Computed values

r2SCAN+D4 gives monoclinic Br<sub>6</sub>Nb<sub>2</sub>SeTe (P2) a volume of the conventional unit cell (20 atoms) of 597.2 Å³.
r²SCAN gives rock-salt HfN (Fm-3m) a volume of the conventional unit cell of 93.01 Å³, a number of formula units Z of 4 and a volume per atom of 11.63 Å³.
r2SCAN+rVV10 predicts that glaserite-type K<sub>3</sub>Mo<sub>2</sub>NaO<sub>8</sub> (P-3m1) has a conventional cell volume of 230.3 Å³, a number of formula units Z of 1 and a volume per atom of 16.45 Å³.
GGA-PBEsol predicts that CoO<sub>2</sub>Pd delafossite has a volume of the conventional unit cell (hexagonal axes, Z = 3) of 120.9 Å³.
LDA predicts that trigonal HfS<sub>4</sub>Sn (P-3m1) has a unit-cell volume (6 atoms) of 127.1 Å³.
GGA-PBE gives SnSiGe2 (P-4m2) a unit-cell volume of 102.6 Å³ and a number of formula units Z of 1.
r²SCAN predicts that orthorhombic P<sub>9</sub>Sr<sub>5</sub> (Fdd2) has a conventional cell volume of 2754 Å³ and a number of formula units Z of 8.
r2SCAN+rVV10 gives tetragonal Br<sub>6</sub>NiRb<sub>2</sub> (I4/mmm) a unit cell volume of 525.8 Å³ and a number of atoms in the cell of 18.
rev-vdW-DF2 predicts that cubic CuRh<sub>2</sub>Si (Fm-3m) has a unit cell volume of 205.0 Å³ and a number of atoms in the cell of 16.
r²SCAN gives monoclinic O<sub>8</sub>Si<sub>2</sub>SnZn<sub>3</sub> (C2/m) a conventional cell volume (28 atoms) of 352.6 Å³.
GGA-PBE gives rocksalt PSc (Fm-3m) a unit cell volume (8 atoms) of 150.0 Å³.
r2SCANh gives orthorhombic O<sub>32</sub>Ti<sub>15</sub>W (Fmmm) a unit-cell volume of 1993 Å³ and a number of atoms in the cell of 192.
PBEsol+U predicts that rutile HfO<sub>2</sub> has a conventional cell volume (Z = 2) of 74.22 Å³.
PET-OMat-S (machine-learned potential) gives cubic Co (Im-3m) a conventional cell volume of 22.02 Å³ and a number of atoms in the cell of 2.
PET-MAD-S 1.6 (machine-learned potential) predicts that β-HgS has a volume of the unit cell of 209.2 Å³, a number of formula units Z of 4 and a volume per atom of 26.15 Å³.
GGA-PBE gives beta′-NbRu a volume of the conventional unit cell of 31.84 Å³, a number of atoms in the cell of 2 and a volume per atom of 15.92 Å³.